Simulation summary

C₁₇H₁₅ClCuN₂O₂ in P1̄, No. 2; r2SCAN+rVV10 shifted to the HSE06 gap; photon energy hν at the 1 per micron onset of direct absorption 3.16 eV; calculated optical absorption onset relative to Eg 0.33 eV; photon energy hν at the 10 per micron onset of direct absorption 4.17 eV; α at 589 nm (direct transitions only) 0.00 per μm; ideal solar cell efficiency for a 0.5 μm thick absorber with direct absorption only 2.4 %
BiLaSrBaO₆ in Pc, No. 7; r2SCAN shifted to the HSE06 gap; photon energy hν at the 1 per micron onset of direct absorption 4.02 eV; calculated optical absorption onset relative to Eg 0.29 eV; photon energy hν at the 10 per micron onset of direct absorption 4.19 eV; α at 589 nm (direct transitions only) 0.00 per μm; ideal solar cell efficiency for a 0.5 μm thick absorber with direct absorption only 0.0 %
GeN₂H₆F₄ in P2₁/c, No. 14; r2SCAN+rVV10 shifted to the HSE06 gap; photon energy hν at the 1 per micron onset of direct absorption 8.15 eV; calculated optical absorption onset relative to Eg 0.09 eV; photon energy hν at the 10 per micron onset of direct absorption 9.03 eV; α at 589 nm (direct transitions only) 0.00 per μm; ideal solar cell efficiency for a 0.5 μm thick absorber with direct absorption only 0.0 %
SrIn2SnCl6 in R3; r2SCAN+rVV10 shifted to the HSE06 gap; photon energy hν at the 1 per micron onset of direct absorption 3.45 eV; calculated optical absorption onset relative to Eg 0.01 eV; photon energy hν at the 10 per micron onset of direct absorption 3.76 eV; α at 589 nm (direct transitions only) 0.00 per μm; ideal solar cell efficiency for a 0.5 μm thick absorber with direct absorption only 1.4 %
UTl₂Cl₅F in Cm, No. 8; r2SCAN+rVV10 shifted to the HSE06 gap; photon energy hν at the 1 per micron onset of direct absorption 3.44 eV; calculated optical absorption onset relative to Eg 0.07 eV; photon energy hν at the 10 per micron onset of direct absorption 5.92 eV; α at 589 nm (direct transitions only) 0.00 per μm; ideal solar cell efficiency for a 0.5 μm thick absorber with direct absorption only 0.7 %
HgTiO3 in R-3c; r2SCAN shifted to the HSE06 gap; photon energy hν at the 1 per micron onset of direct absorption 3.32 eV; calculated optical absorption onset relative to Eg 0.52 eV; photon energy hν at the 10 per micron onset of direct absorption 3.63 eV; α at 589 nm (direct transitions only) 0.00 per μm; ideal solar cell efficiency for a 0.5 μm thick absorber with direct absorption only 1.9 %
C₁₅H₁₂BF₄N₃O in P1̄, No. 2; r2SCAN+rVV10 shifted to the HSE06 gap; photon energy hν at the 1 per micron onset of direct absorption 2.80 eV; calculated optical absorption onset relative to Eg 0.07 eV; photon energy hν at the 10 per micron onset of direct absorption 3.00 eV; α at 589 nm (direct transitions only) 0.00 per μm; ideal solar cell efficiency for a 0.5 μm thick absorber with direct absorption only 6.8 %
V₃Rb₂F₈ in C2/m, No. 12; r2SCAN+U shifted to the HSE06 gap; photon energy hν at the 1 per micron onset of direct absorption 4.40 eV; calculated optical absorption onset relative to Eg 1.42 eV; photon energy hν at the 10 per micron onset of direct absorption 8.66 eV; α at 589 nm (direct transitions only) 0.00 per μm; ideal solar cell efficiency for a 0.5 μm thick absorber with direct absorption only 0.2 %
Bi₂Ba₆Te₃O₁₈ in Immm, No. 71; r2SCAN shifted to the HSE06 gap with spin–orbit coupling; photon energy hν at the 1 per micron onset of direct absorption 3.45 eV; calculated optical absorption onset relative to Eg 0.59 eV; photon energy hν at the 10 per micron onset of direct absorption 3.79 eV; α at 589 nm (direct transitions only) 0.00 per μm; ideal solar cell efficiency for a 0.5 μm thick absorber with direct absorption only 1.2 %
FrYSe₂O₈ in P3̄, No. 147; r2SCAN shifted to the HSE06 gap; photon energy hν at the 1 per micron onset of direct absorption 6.73 eV; calculated optical absorption onset relative to Eg 0.54 eV; photon energy hν at the 10 per micron onset of direct absorption 7.26 eV; α at 589 nm (direct transitions only) 0.00 per μm; ideal solar cell efficiency for a 0.5 μm thick absorber with direct absorption only 0.0 %
MgNb2O6 in Pbcn; r2SCAN shifted to the HSE06 gap; photon energy hν at the 1 per micron onset of direct absorption 5.28 eV; calculated optical absorption onset relative to Eg 0.08 eV; photon energy hν at the 10 per micron onset of direct absorption 5.38 eV; α at 589 nm (direct transitions only) 0.00 per μm; ideal solar cell efficiency for a 0.5 μm thick absorber with direct absorption only 0.0 %
MgNiTiO₉P₂ in Pnma, No. 62; r2SCAN+U shifted to the HSE06 gap; photon energy hν at the 1 per micron onset of direct absorption 4.63 eV; calculated optical absorption onset relative to Eg 0.08 eV; photon energy hν at the 10 per micron onset of direct absorption 5.11 eV; α at 589 nm (direct transitions only) 0.00 per μm; ideal solar cell efficiency for a 0.5 μm thick absorber with direct absorption only 0.0 %
Cs2TlInI4 in P2/m; r2SCAN+rVV10 shifted to the HSE06 gap; photon energy hν at the 1 per micron onset of direct absorption 3.58 eV; calculated optical absorption onset relative to Eg 0.42 eV; photon energy hν at the 10 per micron onset of direct absorption 4.18 eV; α at 589 nm (direct transitions only) 0.00 per μm; ideal solar cell efficiency for a 0.5 μm thick absorber with direct absorption only 1.2 %
TlPbTmCl6 in P-31c; r2SCAN+rVV10 shifted to the HSE06 gap (remark: 4f levels left out); photon energy hν at the 1 per micron onset of direct absorption 5.02 eV; calculated optical absorption onset relative to Eg 0.04 eV; photon energy hν at the 10 per micron onset of direct absorption 5.48 eV; α at 589 nm (direct transitions only) 0.00 per μm; ideal solar cell efficiency for a 0.5 μm thick absorber with direct absorption only 0.0 %
TaBaLiS₄ in P2₁/m, No. 11; r2SCAN+rVV10 shifted to the HSE06 gap; photon energy hν at the 1 per micron onset of direct absorption 3.48 eV; calculated optical absorption onset relative to Eg 0.42 eV; photon energy hν at the 10 per micron onset of direct absorption 3.61 eV; α at 589 nm (direct transitions only) 0.00 per μm; ideal solar cell efficiency for a 0.5 μm thick absorber with direct absorption only 1.6 %
BaCoCm₂O₅ in Immm, No. 71; r2SCAN+U shifted to the HSE06 gap; photon energy hν at the 1 per micron onset of direct absorption 3.49 eV; calculated optical absorption onset relative to Eg 0.43 eV; photon energy hν at the 10 per micron onset of direct absorption 4.20 eV; α at 589 nm (direct transitions only) 0.00 per μm; ideal solar cell efficiency for a 0.5 μm thick absorber with direct absorption only 1.4 %
ZnSm₂BaO₅ in Pnma, No. 62; r2SCAN shifted to the HSE06 gap (remark: 4f levels left out); photon energy hν at the 1 per micron onset of direct absorption 5.17 eV; calculated optical absorption onset relative to Eg 0.62 eV; photon energy hν at the 10 per micron onset of direct absorption 5.77 eV; α at 589 nm (direct transitions only) 0.00 per μm; ideal solar cell efficiency for a 0.5 μm thick absorber with direct absorption only 0.0 %
Ba3Pb2(BO3)3Cl in C2221; r2SCAN shifted to the HSE06 gap; photon energy hν at the 1 per micron onset of direct absorption 4.72 eV; calculated optical absorption onset relative to Eg 0.27 eV; photon energy hν at the 10 per micron onset of direct absorption 5.01 eV; α at 589 nm (direct transitions only) 0.00 per μm; ideal solar cell efficiency for a 0.5 μm thick absorber with direct absorption only 0.0 %
InAg₂NaCl₆ in R3, No. 146; r2SCAN+rVV10 shifted to the HSE06 gap; photon energy hν at the 1 per micron onset of direct absorption 4.11 eV; calculated optical absorption onset relative to Eg 0.64 eV; photon energy hν at the 10 per micron onset of direct absorption 4.83 eV; α at 589 nm (direct transitions only) 0.00 per μm; ideal solar cell efficiency for a 0.5 μm thick absorber with direct absorption only 0.1 %
C36H24N6O8S4Zn2 in P-1; r2SCAN+rVV10 shifted to the HSE06 gap; photon energy hν at the 1 per micron onset of direct absorption 3.93 eV; calculated optical absorption onset relative to Eg 0.08 eV; photon energy hν at the 10 per micron onset of direct absorption 4.16 eV; α at 589 nm (direct transitions only) 0.00 per μm; ideal solar cell efficiency for a 0.5 μm thick absorber with direct absorption only 0.1 %
TcTlCsF₆ in P4₂nm, No. 102; r2SCAN shifted to the HSE06 gap; photon energy hν at the 1 per micron onset of direct absorption 5.34 eV; calculated optical absorption onset relative to Eg 0.96 eV; photon energy hν at the 10 per micron onset of direct absorption 6.29 eV; α at 589 nm (direct transitions only) 0.00 per μm; ideal solar cell efficiency for a 0.5 μm thick absorber with direct absorption only 0.0 %
Cs2LiIrH6 in P-3m1; r2SCAN shifted to the HSE06 gap; photon energy hν at the 1 per micron onset of direct absorption 4.77 eV; calculated optical absorption onset relative to Eg 0.32 eV; photon energy hν at the 10 per micron onset of direct absorption 5.74 eV; α at 589 nm (direct transitions only) 0.00 per μm; ideal solar cell efficiency for a 0.5 μm thick absorber with direct absorption only 0.0 %
palmierite-type V₂Pb₃O₈; r2SCAN shifted to the HSE06 gap; photon energy hν at the 1 per micron onset of direct absorption 4.37 eV; calculated optical absorption onset relative to Eg 0.07 eV; photon energy hν at the 10 per micron onset of direct absorption 4.46 eV; α at 589 nm (direct transitions only) 0.00 per μm; ideal solar cell efficiency for a 0.5 μm thick absorber with direct absorption only 0.0 %
Ga₂LiNaSe₄ in I4̄, No. 82; r2SCAN+rVV10 shifted to the HSE06 gap; photon energy hν at the 1 per micron onset of direct absorption 3.17 eV; calculated optical absorption onset relative to Eg 0.10 eV; photon energy hν at the 10 per micron onset of direct absorption 3.81 eV; α at 589 nm (direct transitions only) 0.00 per μm; ideal solar cell efficiency for a 0.5 μm thick absorber with direct absorption only 3.0 %